{"compound": "BiThNSe2", "space_group": "P4/nmm", "method": "r2SCAN+rVV10", "energy spacing of the two uppermost valence bands [eV]": 0.00}
{"compound": "KYTi₂O₆", "space_group": "C2/c", "method": "r²SCAN", "energy spacing of the two uppermost valence bands [eV]": 0.06}
{"compound": "KThO(AsO₄)", "space_group": "C2/c", "method": "r²SCAN", "energy spacing of the two uppermost valence bands [eV]": 1.03}
{"compound": "Li₇NbO₆", "space_group": "R3", "method": "r²SCAN", "energy spacing of the two uppermost valence bands [eV]": 0.07}
{"compound": "Al2AsP", "space_group": "I-42d", "method": "r²SCAN", "energy spacing of the two uppermost valence bands [eV]": 0.00}
{"compound": "Na2DyTmTe4", "space_group": "P2/m", "method": "r2SCAN+rVV10", "energy spacing of the two uppermost valence bands [eV]": 0.01}
{"compound": "K2LiBO3", "space_group": "C2", "method": "r²SCAN", "energy spacing of the two uppermost valence bands [eV]": 0.02}
{"compound": "CaAs2S4", "space_group": "P1", "method": "r2SCAN+rVV10", "energy spacing of the two uppermost valence bands [eV]": 0.39}
{"compound": "Ba(PF6)F", "space_group": "P-1", "method": "r²SCAN", "energy spacing of the two uppermost valence bands [eV]": 0.19}
{"compound": "Na₂TiSiS₅", "space_group": "Cmc2₁", "method": "r²SCAN", "energy spacing of the two uppermost valence bands [eV]": 0.00}